DFT results

Ag on Al's site in amorphous Zr2Al2O7 was studied in HSE06 (remark: this method missed its lab check; a learned potential made the glass; only 3 of 6 sites gave a value), where its trap level σ over sites (vertical transition 0 → +1, energies from Ev) equals 0.23 eV.

Within HSE06, a vacant O site in a-AlO (atomic ratio Al:O = 40:60) (remark: this method missed its lab check; a learned potential made the glass; often inside a band) is found to have a trap level σ over sites (vertical transition -1 → -2, energies from Ev) of 0.16 eV.

A H interstitial in a-YO (atomic ratio Y:O = 40:60) was studied in HSE06 (remark: this method missed its lab check; a learned potential made the glass), where its trap level σ over sites (vertical transition 0 → +1, energies from Ev) equals 0.35 eV and its trap level σ over sites (vertical transition -1 → 0, energies from Ev) equals 0.08 eV.

Within HSE06, a Ni interstitial in a-TaO (atomic ratio Ta:O = 28.6:71.4) (remark: this method missed its lab check; a learned potential made the glass; only 2 of 6 sites gave a value) is found to have a trap level σ over sites (vertical transition +2 → +3, energies from Ev) of 0.28 eV.

Within HSE06, Ru on Al's site in amorphous HfAl2O5 (remark: this method missed its lab check; a learned potential made the glass; only 3 of 6 sites gave a value; often inside a band) is found to have a trap level σ over sites (vertical transition +2 → +3, energies from Ev) of 0.01 eV.

Within HSE06, Y on the Hf site in a-HfO (atomic ratio Hf:O = 33.3:66.7) (remark: this method missed its lab check; a learned potential made the glass) is found to have a trap level σ over sites (vertical transition 0 → -1, energies from Ev) of 0.32 eV.

Within HSE06, an Au interstitial in a-LaO (atomic ratio La:O = 40:60) (remark: this method missed its lab check; a learned potential made the glass; only 2 of 4 sites gave a value) is found to have a trap level σ over sites (vertical transition +1 → +2, energies from Ev) of 0.16 eV.

Within HSE06, W on the Si site in a-Si3N4 (remark: this method missed its lab check in oxides; a learned potential made the glass) is found to have a trap level σ over sites (vertical transition +2 → +1, energies from Ev) of 0.52 eV, a trap level σ over sites (vertical transition +1 → 0, energies from Ev) of 0.44 eV, a trap level σ over sites (vertical transition 0 → +1, energies from Ev) of 0.57 eV, a trap level σ over sites (vertical transition 0 → -1, energies from Ev) of 0.44 eV and a trap level σ over sites (vertical transition -1 → 0, energies from Ev) of 0.33 eV.

Within HSE06, Sn on the Ga site in a-GaO (atomic ratio Ga:O = 40:60) (remark: this method missed its lab check; a learned potential made the glass) is found to have a trap level σ over sites (vertical transition 0 → +1, energies from Ev) of 0.62 eV and a trap level σ over sites (vertical transition -1 → 0, energies from Ev) of 0.35 eV.

Within HSE06, Ta on the Hf site in a-HfSiO (atomic ratio Hf:Si:O = 16.7:16.7:66.7) (remark: this method missed its lab check; a learned potential made the glass; only 3 of 6 sites gave a value) is found to have a trap level σ over sites (vertical transition +1 → 0, energies from Ev) of 0.21 eV.